First-principles data

MACE-MPA-0+D3(BJ) (machine-learned potential) gives Cu₂InGaO₄ in P2/m a conventional cell volume of 100.8 Å³, a number of formula units Z of 1 and a volume per atom of 12.60 Å³.

TM predicts that CaOsPtSi2 in I-4m2 has a conventional cell volume of 166.4 Å³ and a number of formula units Z of 2.

rev-vdW-DF2 gives Hf₃Te₂Se₄ in Pm a conventional cell volume of 485.4 Å³ and a number of atoms in the cell of 18.

HISS predicts that ordered LiGaS₁.₅Se₀.₅ in C2 has a conventional cell volume of 327.9 Å³ and a number of atoms in the cell of 16.

r2SCAN gives RuGe in Pm3̄m a conventional cell volume of 27.26 Å³ and a number of formula units Z of 1.

PBEsol predicts that Cu₂MnSiS₃Te in Cm (remark: not the ground state) has a conventional cell volume (Z = 2) of 312.9 Å³.

r2SCAN predicts that KPbO(BO₃) in Pnma has a conventional cell volume of 396.8 Å³ and a number of formula units Z of 4.

r2SCAN+rVV10 predicts that Ba₂TiO₄ in I4/mmm has a conventional cell volume of 211.7 Å³ and a number of formula units Z of 2.